MoAlGe (P3212) by PBE → unit cell volume (Z = 3) 137.6 Å³
Mg2Zn3Te5 (Imm2) by PET-OMAD-S (machine-learned potential) → unit cell volume 600.6 Å³, number of formula units Z 2, volume per atom 30.03 Å³
intermetallic Pt<sub>7</sub>Ni<sub>2</sub> (P-31m) by HSE12s (remark: doubtful) → unit cell volume (9 atoms) 132.0 Å³, volume per atom 14.67 Å³
Na<sub>7</sub>CN<sub>2</sub> (P-3m1) by r2SCAN → unit cell volume (Z = 2) 556.4 Å³
PdRuGe<sub>2</sub>Si<sub>2</sub> (R-3m) by SevenNet-l3i5 (machine-learned potential) → unit cell volume (hexagonal axes, 18 atoms) 298.5 Å³
Sb<sub>2</sub>STe<sub>2</sub> (R-3m) by r2SCAN+rVV10 → unit cell volume (hexagonal axes, Z = 3) 449.1 Å³, volume per atom 29.94 Å³
Na2B8O13 (P21/c) by vdW-DF2 → unit cell volume (Z = 4) 1001 Å³, volume per atom 10.88 Å³
cotunnite-type ZrO2 (Pnma) by rigid-ion Morse (force field) → unit cell volume 124.7 Å³, number of formula units Z 4
rubidium neodymium dysprosium selenide (Rb<sub>3</sub>Nd<sub>2</sub>DySe<sub>6</sub>) (C2/m) by r2SCAN+rVV10 → unit cell volume 755.0 Å³, number of atoms in the cell 24, volume per atom 31.46 Å³
Cs2LiSbIBr5 (Cm, monoclinic) by PET-OMat-S (machine-learned potential) → unit cell volume 824.2 Å³, number of formula units Z 2, volume per atom 41.21 Å³
iridium platinum silicide (IrPtSi<sub>2</sub>) (Pmc2<sub>1</sub>) by PET-MAD-S 1.6 (machine-learned potential) → unit cell volume 117.3 Å³, number of formula units Z 2
LaPS (P2<sub>1</sub>/m) by r2SCAN+rVV10 → unit cell volume 277.0 Å³, number of formula units Z 4, volume per atom 23.08 Å³